Calculated properties

Calculations on the arsenic vacancy in Al2InAs3 (Cc) (Wyckoff position 4a (0.14, 0.09, 0.39)) with r2SCAN+rVV10 with HSE06 band edges yield a zero-phonon transition energy for electron capture by the q = 0 defect of 1.04 eV, a lattice relaxation energy for electron capture by the 0 charge state of 0.49 eV, a mean energy of the phonons coupled to electron capture by a center of charge 0 of 16 meV, a Huang–Rhys factor (lower bound) for electron capture in the 0 charge state of 30.2, a classical barrier for nonradiative electron capture in the 0 charge state of 0.15 eV and a luminescence band maximum for radiative capture of an electron by the defect with charge 0 of 0.55 eV.
With r2SCAN+rVV10 with HSE06 band edges, we obtain for the silicon vacancy in ScSiTe3 (P-31m) (remark: further charges may be stable) a zero-phonon line energy E_ZPL for capture of a hole by the defect with charge -2 of 0.65 eV, a lattice reorganization energy λ (h⁺ capture, initial q = -2) of 0.10 eV, an emission peak energy for radiative hole capture in charge state -2 of 0.55 eV and a PL band width W(300 K) for hole capture by the -2 state of 0.17 eV.
With r2SCAN+rVV10 with HSE06 band edges, we obtain for the indium vacancy in In2Se2S (I4_1md) (remark: further charges may be stable) a zero-phonon transition energy for electron capture by the q = +1 defect of 1.21 eV and a classical barrier for nonradiative electron capture in the +1 charge state of 0.00 eV.
With r2SCAN+rVV10 with HSE06 band edges, we obtain for terbium-site zirconium in ScTbRb2Te4 (P2/m) a zero-phonon line energy E_ZPL for capture of a hole by the defect with charge 0 of 1.17 eV, a lattice reorganization energy λ (h⁺ capture, initial q = 0) of 0.25 eV, an average vibrational quantum for hole capture by a center of charge 0 of 20 meV, a Huang–Rhys factor (lower bound) for hole capture in the 0 charge state of 12.7, a classical barrier ΔEb for non-radiative hole capture in the 0 charge state of 0.85 eV and an emission peak energy for radiative hole capture in charge state 0 of 0.92 eV.
With r2SCAN with HSE06 band edges, we obtain for interstitial oxygen in VGaO4 (C2/m) a zero-phonon transition energy for electron capture by the q = +1 defect of 2.11 eV, a lattice relaxation energy for electron capture by the +1 charge state of 1.24 eV, a mean energy of the phonons coupled to electron capture by a center of charge +1 of 77 meV, a Huang–Rhys factor (lower bound) for electron capture in the +1 charge state of 16.0, a classical barrier for nonradiative electron capture in the +1 charge state of 0.15 eV and a luminescence band maximum for radiative capture of an electron by the defect with charge +1 of 0.87 eV.
With r2SCAN with HSE06 band edges, we obtain for terbium-site vanadium in TbSF (P4/nmm) a zero-phonon line energy E_ZPL for capture of a hole by the defect with charge -1 of 1.42 eV.
Calculations on oxygen-site nitrogen in Bi3SbO7 (P-1) (2i Wyckoff site with reduced coordinates (0.09, 0.93, 0.27)) with r2SCAN with HSE06 band edges yield a zero-phonon transition energy for electron capture by the q = 0 defect of 2.62 eV, a lattice relaxation energy for electron capture by the 0 charge state of 0.65 eV, a mean energy of the phonons coupled to electron capture by a center of charge 0 of 57 meV, a Huang–Rhys factor (lower bound) for electron capture in the 0 charge state of 11.6, a classical barrier for nonradiative electron capture in the 0 charge state of 1.48 eV and a luminescence band maximum for radiative capture of an electron by the defect with charge 0 of 1.96 eV.
With r2SCAN+rVV10 with HSE06 band edges, we obtain for Cl vacancy in Rb2SeI2Cl4 (I4/m) a zero-phonon transition energy for electron capture by the q = +1 defect of 1.17 eV and a classical barrier for nonradiative electron capture in the +1 charge state of 0.01 eV.
With r2SCAN with HSE06 band edges, we obtain for the oxygen vacancy in TiNaCsO3 (Cmcm) (Wyckoff position 8e at (0.29, 0, 0)) (remark: further charges may be stable) a zero-phonon line energy E_ZPL for capture of a hole by the defect with charge +1 of 3.05 eV, a lattice reorganization energy λ (h⁺ capture, initial q = +1) of 1.36 eV, an average vibrational quantum for hole capture by a center of charge +1 of 50 meV, a Huang–Rhys factor (lower bound) for hole capture in the +1 charge state of 27.2, a classical barrier ΔEb for non-radiative hole capture in the +1 charge state of 0.52 eV and an emission peak energy for radiative hole capture in charge state +1 of 1.69 eV.
With r2SCAN with HSE06 band edges, we obtain for lead-site bismuth in cerussite (PbCO3) (Pnma) (remark: further charges may be stable) a zero-phonon line energy E_ZPL for capture of a hole by the defect with charge 0 of 3.43 eV, a lattice reorganization energy λ (h⁺ capture, initial q = 0) of 1.66 eV, an average vibrational quantum for hole capture by a center of charge 0 of 48 meV, a Huang–Rhys factor (lower bound) for hole capture in the 0 charge state of 34.3, a classical barrier ΔEb for non-radiative hole capture in the 0 charge state of 0.47 eV and an emission peak energy for radiative hole capture in charge state 0 of 1.77 eV.
Calculations on the oxygen vacancy in ordered Ba0.5Sr0.5O (R-3m) with r2SCAN with HSE06 band edges (remark: further charges may be stable) yield a zero-phonon line energy E_ZPL for capture of a hole by the defect with charge +1 of 2.60 eV, a lattice reorganization energy λ (h⁺ capture, initial q = +1) of 0.68 eV, an average vibrational quantum for hole capture by a center of charge +1 of 40 meV, a Huang–Rhys factor (lower bound) for hole capture in the +1 charge state of 17.2, a classical barrier ΔEb for non-radiative hole capture in the +1 charge state of 1.34 eV and an emission peak energy for radiative hole capture in charge state +1 of 1.92 eV.
Calculations on lithium in an interstitial position in rhombohedral SbI3 (R-3) with r2SCAN+rVV10 with HSE06 band edges (remark: further charges may be stable) yield a zero-phonon line energy E_ZPL for capture of a hole by the defect with charge 0 of 2.00 eV, a lattice reorganization energy λ (h⁺ capture, initial q = 0) of 0.69 eV, an average vibrational quantum for hole capture by a center of charge 0 of 10 meV, a Huang–Rhys factor (lower bound) for hole capture in the 0 charge state of 67.7, a classical barrier ΔEb for non-radiative hole capture in the 0 charge state of 0.62 eV and an emission peak energy for radiative hole capture in charge state 0 of 1.31 eV.